With DFT-PBEsol, we obtain for BaGeSi (space group P-6m2) (remark: doubtful) a mean Fermi velocity of 4.941 10⁵ m/s. Calculations on tetragonal SiPd₂ (space group No. 139) with WC (remark: doubtful) yield a mean Fermi velocity of 7.952 10⁵ m/s. With r2SCAN+SOC, we obtain for trigonal InGaNBi (space group No. 156) (remark: doubtful) a mean Fermi velocity of 7.696 10⁵ m/s. With DFT-PBEsol, we obtain for MoCu2 (space group P4/mmm) (remark: doubtful) a mean Fermi velocity of 4.442 10⁵ m/s. Calculations on Heusler YAu2In (space group Fm-3m) with DFT-r2SCAN (remark: doubtful) yield a mean Fermi velocity of 8.757 10⁵ m/s.